Simulation summary

formula & space group & method & result \\
\hline
ScNiBC & P4/nmm & r²SCAN & unit cell volume 84.96 Å³; number of formula units Z 2 \\
A15 Cr3Si & - & PBE & unit cell volume 92.09 Å³; number of formula units Z 2; volume per atom 11.51 Å³ \\
ullmannite-type IrBiS & - & HSE06 & unit cell volume (12 atoms) 232.1 Å³ \\
MgSi & Pnma & PET-OMat-S (machine-learned potential) & unit cell volume (8 atoms) 152.2 Å³ \\
RhRu7 & Fm-3m & r²SCAN & unit cell volume (32 atoms) 435.8 Å³; volume per atom 13.62 Å³ \\
ordered PtIn1.5Ga0.5 & Pn-3m & PET-MAD-S 1.6 (machine-learned potential) & unit cell volume 250.6 Å³; number of atoms in the cell 12 \\
TaRuCoZn & F-43m & SevenNet-l3i5 (machine-learned potential) & unit cell volume (16 atoms) 224.5 Å³ \\
Tl4Ca3Mn2S7 & P-3m1 & r²SCAN & unit cell volume 396.0 Å³; number of formula units Z 1 \\